Simulation summary

Calculations on Zr3SBr7 (P3m1) with r²SCAN+rVV10 yield a calculated minimum vertical gap between the valence and conduction bands of 0.96 eV.
With r²SCAN+U, we obtain for rhombohedral zinc chromium vanadium oxide (Zn2CrV3O8) (R-3, no. 148) an elastic stiffness constant C15 of 0.6 GPa.
Calculations on Cd4OSe3 (Pmn21) with SevenNet-l3i5+D3(BJ) (machine-learned potential) yield a K_0 of 59 GPa.
Calculations on α-Gd2Mo3O12 with hybrid DFT (HSE06) yield a calculated minimum vertical gap between the valence and conduction bands of 4.70 eV.